DFT results

* Bi2TeSeI2 (space group Pm, No. 6): r2SCAN+rVV10 shifted to the HSE06 gap refractive index (589 nm, nearly ⊥ bc plane) 3.61, n at 589 nm along the indicatrix axis 8° from the crystallographic c axis 4.00, refractive index n_b at 589 nm 4.00
* BaCO3 (space group C2/c): r2SCAN shifted to the HSE06 gap n at 589 nm along the indicatrix axis 28° from the crystallographic c axis 1.54, refractive index n_b at 589 nm 1.69, index of refraction at 51° to the a-axis for a wavelength of 589 nm 1.70 [measured: BaCO3 (witherite, Pnma): refractive index 1.6 (powder, pigment, direction-averaged)]
* Rb2LaPmSe4 (space group P2/m): r2SCAN+rVV10 shifted to the HSE06 gap index of refraction at 589 nm for light polarized perpendicular to the ab-plane 2.30, refractive index n_b at 589 nm 2.46, a-axis refractive index at 589 nm 2.46
* Rb2K3AgP2 (space group P63/mmc, No. 194): r2SCAN+rVV10 shifted to the HSE06 gap refractive index for 589 nm light polarised normal to the c axis 2.65, n_c(589 nm) 3.98
* KP4N7 (space group Pmn21): r2SCAN shifted to the HSE06 gap a-axis refractive index at 589 nm 2.00, refractive index n_b at 589 nm 1.96, n_c(589 nm) 1.96
* CsLiUS3 (space group Cmcm, No. 63): r2SCAN+rVV10 shifted to the HSE06 gap a-axis refractive index at 589 nm 2.27, refractive index n_b at 589 nm 2.05, n_c(589 nm) 2.29
* tin niobate (space group R3, No. 146): r2SCAN shifted to the HSE06 gap refractive index for 589 nm light polarised normal to the c axis 2.36, n_c(589 nm) 2.42
* Cd2P3Cl (space group C2/c, No. 15): r2SCAN shifted to the HSE06 gap a-axis refractive index at 589 nm 2.93, refractive index n_b at 589 nm 2.94, index of refraction at 589 nm for light polarized perpendicular to the ab-plane 3.19
* ZnC2O4·2H2O (space group C2/c, No. 15): r2SCAN+rVV10 shifted to the HSE06 gap index of refraction at 3° to the a-axis for a wavelength of 589 nm 1.49, principal refractive index at 589 nm (axis nearly normal to the ab plane) 1.61, refractive index n_b at 589 nm 1.76
* CuInAt4 (space group I-4): r2SCAN shifted to the HSE06 gap+SOC refractive index for 589 nm light polarised normal to the c axis 3.00, n_c(589 nm) 3.15
* Cs3La2PuS6 (space group C2/m, No. 12): r2SCAN+rVV10 shifted to the HSE06 gap principal refractive index at 589 nm (axis nearly normal to the ab plane) 2.07, index of refraction at 4° to the a-axis for a wavelength of 589 nm 2.18, refractive index n_b at 589 nm 2.19
* C28H24N2S2 (space group P-1, No. 2): r2SCAN+rVV10 shifted to the HSE06 gap n at 589 nm along the indicatrix axis 53° from the crystallographic c axis 1.70, n(589 nm) at 37° from the b axis 2.10, index of refraction at 33° to the a-axis for a wavelength of 589 nm 2.37
* MgMn4O4F6 (space group P1, No. 1): r2SCAN+U shifted to the HSE06 gap refractive index at 589 nm nearly normal to the ac plane 1.67, index of refraction at 11° to the a-axis for a wavelength of 589 nm 1.86, n at 589 nm along the indicatrix axis 11° from the crystallographic c axis 2.05
* C16H32Cl2Ga2N2O2 (space group P-1, No. 2): r2SCAN+rVV10 shifted to the HSE06 gap n at 589 nm along the indicatrix axis 40° from the crystallographic c axis 1.58, index of refraction at 44° to the a-axis for a wavelength of 589 nm 1.69, n at 589 nm along the indicatrix axis 51° from the crystallographic c axis 1.85
* RbInAl2Br8 (space group R-3, No. 148): r2SCAN+rVV10 shifted to the HSE06 gap refractive index for 589 nm light polarised normal to the c axis 1.88, n_c(589 nm) 1.87
* Na2LiMnCl6 (space group P1, No. 1): r2SCAN+U shifted to the HSE06 gap n at 589 nm along the indicatrix axis 59° from the crystallographic c axis 1.47, index of refraction at 38° to the a-axis for a wavelength of 589 nm 1.96, n(589 nm) at 30° from the b axis 2.04